Calculated properties

At the r²SCAN level, SrPdAuGa$_{2}$ (I$\bar{4}$m2, No. 119) shows a permittivity at 633 nm (ε1) of -12 and a permittivity at 633 nm (ε2) of 13.
According to DD-PBE0, BaGe$_{3}$O$_{4}$ (P$\bar{6}$2c, No. 190) (using the BaSn$_{3}$O$_{4}$ cell parameters) has a calculated band gap of 3.76 eV.
According to r²SCAN, Sr$_{2}$NiCuSb$_{2}$ (P$\bar{6}$m2, No. 187) has a resistivity at 300 K (a) of 16 μΩ cm and a resistivity at 300 K (c) of 790 μΩ cm.
According to r²SCAN, Na$_{2}$LiCrH$_{6}$ (Fm$\bar{3}$m, No. 225) has an electron density of states mass of 3.8 m_e, an effective density of conduction states at 300 K of 1.8e+20 per cm³, a distance to the next conduction band of its spin of 0.00 eV, a hole density of states mass of 43 m_e, an effective density of valence states at 300 K of 7.1e+21 per cm³ and a distance to the next valence band of its spin of 0.00 eV.
According to r²SCAN, BaSr$_{2}$In$_{9}$ (R$\bar{3}$m, No. 166) has a resistivity times mean free path along worst axis of 18.5 ×10⁻¹⁶ Ω m².
At the r²SCAN level, TiRhGa$_{5}$ (P4/mmm, No. 123) shows a formation energy of -0.46 eV per atom.
According to r²SCAN+rVV10, Rb$_{2}$RhBr$_{2}$Cl$_{4}$ (I4/mmm, No. 139) has an interband ε2 (3 eV) of 5.2 and an interband ε2 (5 eV) of 3.4.
At the GGA-PBEsol level, Cs$_{4}$Ag$_{2}$AsBi (Amm2, No. 38) shows a formation energy of -0.35 eV per atom.